{"formula": "Fm-3m NiSi2(111) on Pnma ThS2(001)", "xc": "r²SCAN+rVV10 with HSE06 band edges", "remark": "this method failed a lab check: a barrier's change between two metals on one substrate", "n-type barrier height [eV]": 0.28, "p-type barrier height [eV]": 1.37}
{"formula": "ordered Hf0.5Zr0.5O2", "sg": "Pc", "case": "gallium dopant on a hafnium site (Ga_Hf), ordered mixed crystal", "xc": "DFT-HSE06", "trap level Et − Ev (0/−) [eV]": 0.85, "trap depth Ec − Et (0/−) [eV]": 4.73}
{"formula": "Al3Te2Se2", "sg": "C2/m", "case": "+0.75% biaxial strain parallel to (100)", "xc": "DFT-HSE06", "mean atomic volume [Å³/atom]": 23.6}
{"formula": "kesterite Ag2ZnGeS4", "sg": "I-4", "case": "valence-band holes", "xc": "HSE06 + spin-orbit coupling", "peak τ-scaled power factor σS²/τ at 300 K [×10¹⁰ W/(m K² s)]": 21, "peak τ-scaled power factor σS²/τ at 600 K [×10¹⁰ W/(m K² s)]": 45, "peak τ-scaled power factor σS²/τ at 900 K [×10¹⁰ W/(m K² s)]": 56}
{"formula": "In2Se", "sg": "Cmcm", "xc": "r²SCAN+rVV10", "elastic constant C11 [GPa]": 76.3, "elastic constant C12 [GPa]": 50.6, "elastic constant C13 [GPa]": 6.6, "elastic constant C22 [GPa]": 81.3, "elastic constant C23 [GPa]": 9.2, "elastic constant C33 [GPa]": 91.1}
{"formula": "tetragonal AlInAs2 (100) [zincblende (110)]/tetragonal ZnSnP2 (110) stack", "xc": "r²SCAN+rVV10 with HSE06 band edges", "remark": "not checked against measurements", "VBO (AlInAs2 − ZnSnP2) [eV]": 0.25, "CBO (AlInAs2 − ZnSnP2) [eV]": -0.06}
{"formula": "TiVS3", "sg": "R-3", "xc": "DFT-r2SCAN", "bulk-to-shear modulus ratio": 1.56, "longitudinal acoustic velocity [km s⁻¹]": 6.81, "transverse acoustic velocity [km s⁻¹]": 4.00, "average acoustic velocity [km s⁻¹]": 4.44, "ΘD [K]": 507, "minimum lattice thermal conductivity κ_min [W/(m K)]": 1.2}
{"formula": "In2GaBi", "sg": "P21/m", "xc": "r²SCAN+rVV10", "C_abs/V of a small sphere in water (400–700 nm) [μm²/μm³]": 6.8, "C_abs/V of a small sphere in water (700–1350 nm) [μm²/μm³]": 1.7}
{"formula": "Fe3Co", "sg": "P4/mmm", "xc": "DFT-r2SCAN", "remark": "metallic, and in good metals electrons carry most of the heat", "electronic thermal conductivity at 300 K from the Wiedemann–Franz law (PBEsol) [W/(m K)]": 140, "bulk-to-shear modulus ratio": 1.87, "longitudinal acoustic velocity [km s⁻¹]": 6.44, "transverse acoustic velocity [km s⁻¹]": 3.60, "average acoustic velocity [km s⁻¹]": 4.00, "ΘD [K]": 529, "minimum lattice thermal conductivity κ_min [W/(m K)]": 1.5}
{"formula": "V3O5F", "sg": "Pmn21", "xc": "r²SCAN+U and HSE06", "frequency ω of the strongest infrared-active mode [cm^-1]": 516, "IIR of the strongest band [km/mol]": 1609, "sum of infrared (IR) band intensities [km/mol]": 12199, "ωLO,max [cm^-1]": 827}
{"formula": "Ti2GaN", "sg": "R-3m", "case": "under an applied pressure of 10 GPa", "xc": "rev-vdW-DF2", "calculated bandgap energy [eV]": 0.00}
{"formula": "NaAsTeO5", "sg": "P-1", "xc": "r²SCAN shifted to the HSE06 gap", "photon energy at which the direct absorption coefficient reaches 1 μm⁻¹ [eV]": 4.81, "calculated offset of the absorption onset above the band gap [eV]": 0.17, "photon energy at which the direct absorption coefficient reaches 10 μm⁻¹ [eV]": 5.01, "direct absorption coefficient at 589 nm [per μm]": 0.00, "ideal PCE at 0.5 μm absorber thickness (direct transitions only) [%]": 0.0}